Simulation summary

crystal & space group & method & remark & result \\
\hline
In$_{4}$Ga$_{5}$P$_{9}$ & I-4m2, No. 119 & r2SCAN & - & magnetic moment 0.00 μB per formula unit \\
CuTeF$_{6}$ & Cc, No. 9 & r²SCAN+U & - & total spin moment 0.00 μB/formula unit \\
Hf$_{2}$Zr$_{2}$O & Cmce, No. 64 & r2SCAN & - & net magnetic moment 0.00 μB per formula unit \\
CrCd7Si8As4P12 & P1 & r²SCANh & - & total magnetic moment per formula unit 0.00 μB \\
HfAs$_{2}$O$_{7}$ & P2$_{1}$2$_{1}$2$_{1}$, No. 19 & r2SCAN & - & total magnetic moment 0.00 μB/formula unit \\
WMn$_{2}$AlB$_{4}$ & Pmmm, No. 47 & BLYP & another spin order may be lower & total magnetic moment 2.37 μB/formula unit \\
Na$_{3}$AgO$_{2}$ & Ibam, No. 72 & r²SCAN+rVV10 & - & magnetic moment 0.00 μB per formula unit \\
MgHgSe$_{2}$ & Pmn2$_{1}$, No. 31 & r²SCAN+rVV10 & - & net magnetic moment per formula unit 0.00 μB \\
MgIn$_{2}$Ga & P6$_{3}$/mmc, No. 194 & r2SCAN & - & net moment 0.00 μB/formula unit \\
SnP$_{2}$O$_{6}$ & C2, No. 5 & PBE & - & total spin moment per formula unit 0.00 μB \\
KSbCl$_{4}$ & Ama2, No. 40 & r²SCAN+rVV10 & - & total magnetic moment per formula unit 0.00 μB \\
AgBSeS & I2$_{1}$2$_{1}$2$_{1}$, No. 24 & r²SCANh & - & net moment per formula unit 0.00 μB \\